DFT results

| Compound | Space group | Theory | Least principal strain coefficient in a field along the polar axis [pC/N] |
|---|---|---|---|
| Zn(N₃)₂ | C2 | r2SCAN meta-GGA | -20.0 |